* orthorhombic TiAg2 [#63]: DFT (PBEsol) (remark: not the ground state; doubtful) free-carrier plasma energy averaged over all directions 3.005 eV